DFT results

PBE+U predicts that SrMnCr₄O₈ in Imm2, orthorhombic (remark: another spin order may be lower) has a net moment of 17.00 μB/formula unit.
DFT-PBEsol gives PdIrCo₆ in Pmm2, orthorhombic (remark: another spin order may be lower) a net moment of 10.37 μB/formula unit.
HSE06+D3 predicts that Na₄SrBi₂ in R-3m, rhombohedral has a net moment of 0.00 μB/formula unit.
DFT-PBE predicts that TaOs₂Be in Fm-3m, cubic has a net moment of 0.00 μB/formula unit.
DFT-r2SCAN gives Ba2Fe2O5 in Pmma a net moment of 0.00 μB/formula unit.
r2SCAN+rVV10 gives K₃Na₂LiSb₂ in P6₃/mmc, hexagonal a net moment of 0.00 μB/formula unit.
r2SCAN+rVV10 gives GeSb₂Se₅ in Pbam, orthorhombic a net moment of 0.00 μB/formula unit.
DFT-r2SCAN gives BiTcO4F in C2/m a net moment of 0.00 μB/formula unit.
PW91 predicts that Co2AlFe in P4/mmm has a net moment of 4.86 μB/formula unit.
DFT-PBE gives TlCdCl3 in Pnma a net moment of 0.00 μB/formula unit.
r2SCAN+rVV10 predicts that α-lithium boron nitride has a net moment of 0.00 μB/formula unit.
LAK gives MgZrCo₄ in F-43m, cubic a net moment of 6.10 μB/formula unit.
DFT-r2SCAN gives Mg9In2O12 in C2/m a net moment of 0.00 μB/formula unit.
OFR2 predicts that C₁₂H₁₁Cl₃CoN₆ in P-1, triclinic (remark: another spin order may be lower) has a net moment of 2.99 μB/formula unit.
r2SCAN+U predicts that LiMnVO₅ in C2, monoclinic has a net moment of 0.00 μB/formula unit.
r2SCAN+U predicts that Ag₂Mn₃Cl₈ in R-3m, rhombohedral has a net moment of 0.00 μB/formula unit.
DFT-HSE06 gives Co₂Cu₅ in C2/m, monoclinic (remark: another spin order may be lower) a net moment of 3.88 μB/formula unit.
revPBE+D3 gives Cr7C3 in Pnma a net moment of 0.00 μB/formula unit.
HISS gives CsScMnBr6 in P312 (remark: another spin order may be lower) a net moment of 5.00 μB/formula unit.
DFT-r2SCAN gives RbZnH3 in R3m a net moment of 0.00 μB/formula unit.
DFT-r2SCAN gives La₂Pt₄B in P2₁/m, monoclinic a net moment of 0.00 μB/formula unit.
DFT-r2SCAN predicts that Sc₄Co₃Cu in P4/mmm, tetragonal has a net moment of 1.29 μB/formula unit.
PBEsol+SOC predicts that Sc₄FeRu₃ in Im-3m, cubic (remark: another spin order may be lower) has a net moment of 1.71 μB/formula unit.
DFT-r2SCAN predicts that LaPtThN₃ in P-1, triclinic has a net moment of 0.00 μB/formula unit.